First-principles data

According to DFT-r2SCAN, interstitial Br in Hf2Ti3Si4 [P21/c] has a change in total cell magnetisation on addition of one bromine atom of 0.00 Bohr magnetons.